Computed values

Q: What does r²SCAN with spin–orbit coupling give for Fe4CaO6 (space group Cmcm)?
A: The MAE per unit volume is 0.59 MJ/m³ and the magnetocrystalline anisotropy (MCA) is 0.11 meV per magnetic atom.

Q: What does r²SCAN with spin–orbit coupling give for Pt6PdCo2 (space group C2/m)?
A: The MAE per unit volume is 1.37 MJ/m³, the magnetocrystalline anisotropy (MCA) is 0.56 meV per magnetic atom, the anisotropy field is 6.0 T, the magnetic hardness parameter κ is 2.28, the BH_max limit is 66 kJ/m³ and the spin magnetisation is 0.58 T.

Q: What does r²SCAN with spin–orbit coupling give for Rh2Ni7Y3 (space group R-3m)?
A: The MAE per unit volume is 0.71 MJ/m³ and the spin magnetisation is 0.18 T.

Task: estimate the r²SCAN with spin–orbit coupling result for Al2CuIr2FeTi2 (space group P-4m2).
Answer: MAE per unit volume 1.44 MJ/m³

Task: estimate the r²SCAN with spin–orbit coupling result for CuPd3Co (space group C2/m).
Answer: MAE per unit volume 0.43 MJ/m³, magnetocrystalline anisotropy (MCA) 0.18 meV per magnetic atom, magnetic hardness parameter κ 1.49, BH_max limit 48 kJ/m³ and spin magnetisation 0.49 T

Task: estimate the r²SCAN with spin–orbit coupling result for VCsBr3 (space group P6_3/mmc).
Answer: MAE per unit volume -0.092 MJ/m³ and magnetocrystalline anisotropy (MCA) -0.089 meV per magnetic atom

Task: estimate the r²SCAN with spin–orbit coupling result for Mn2NbZr (space group P4/mmm).
Answer: MAE per unit volume 0.53 MJ/m³, magnetocrystalline anisotropy (MCA) 0.11 meV per magnetic atom, anisotropy field 2.0 T, magnetic hardness parameter κ 1.23, BH_max limit 87 kJ/m³ and spin magnetisation 0.66 T

Task: estimate the r²SCAN with spin–orbit coupling result for Ru2MgBa3O9 (space group P-3m1).
Answer: MAE per unit volume 0.15 MJ/m³ and magnetocrystalline anisotropy (MCA) 0.090 meV per magnetic atom

Q: What does r²SCAN with spin–orbit coupling give for CaMnO2Cl (space group C2/m)?
A: The MAE per unit volume is 0.69 MJ/m³ and the magnetocrystalline anisotropy (MCA) is 0.35 meV per magnetic atom.

Q: What does r²SCAN with spin–orbit coupling give for RhCaSr2O6 (space group Fm-3m)?
A: The MAE per unit volume is 0.35 MJ/m³ and the magnetocrystalline anisotropy (MCA) is 0.30 meV per magnetic atom.

Task: estimate the r²SCAN with spin–orbit coupling result for Nb3Mn2Co7 (space group R-3m).
Answer: MAE per unit volume 2.00 MJ/m³, magnetocrystalline anisotropy (MCA) 0.22 meV per magnetic atom, anisotropy field 4.5 T, magnetic hardness parameter κ 1.43, BH_max limit 245 kJ/m³ and spin magnetisation 1.11 T

Task: estimate the r²SCAN with spin–orbit coupling result for TlFeC2O6 (space group R-3).
Answer: MAE per unit volume 0.022 MJ/m³ and magnetocrystalline anisotropy (MCA) 0.018 meV per magnetic atom

Task: estimate the r²SCAN with spin–orbit coupling result for Au9Ag2Mn (space group P4/mmm).
Answer: MAE per unit volume 0.18 MJ/m³ and magnetocrystalline anisotropy (MCA) 0.23 meV per magnetic atom

Q: What does r²SCAN with spin–orbit coupling give for Ni3Pt3Ga2 (space group Pmmm)?
A: The MAE per unit volume is 1.19 MJ/m³, the magnetocrystalline anisotropy (MCA) is 0.26 meV per magnetic atom, the anisotropy field is 14 T, the magnetic hardness parameter κ is 5.93 and the spin magnetisation is 0.21 T.

Task: estimate the r²SCAN with spin–orbit coupling result for Zr6MnSb2 (space group P-62m).
Answer: MAE per unit volume 0.24 MJ/m³ and magnetocrystalline anisotropy (MCA) 0.29 meV per magnetic atom

Q: What does r²SCAN with spin–orbit coupling give for CoIr5 (space group P-62m)?
A: The MAE per unit volume is 3.09 MJ/m³ and the magnetocrystalline anisotropy (MCA) is 1.6 meV per magnetic atom.

Q: What does r²SCAN with spin–orbit coupling give for vanadium disulfide (space group P6_3mc)?
A: The MAE per unit volume is -0.34 MJ/m³, the magnetocrystalline anisotropy (MCA) is -0.11 meV per magnetic atom and the spin magnetisation is 0.22 T.